Calculated properties

formula, symmetry, case, theory, net magnetic moment μ [μB/atom]
FeRb3Cl5, "I422, No. 97", -, r2SCAN+U+rVV10, 0.00
Ni2Co2Mn2PtFe, "Amm2, No. 38", periodic 1/1 multilayer, TM, 1.56
zircon-type VEuO4, -, -, revPBE, 1.00
L10 CuNi, -, -, r²SCAN, 0.18
CrMnAsO6, "P4_2nm, No. 102", -, r2SCAN+U, 0.00
NiPu, "Cmcm, No. 63", -, r²SCAN, 2.77
CrTi3Se8, "P-3m1, No. 164", -, TM, 0.22
ε-Al8Fe5, -, -, r²SCAN, 0.00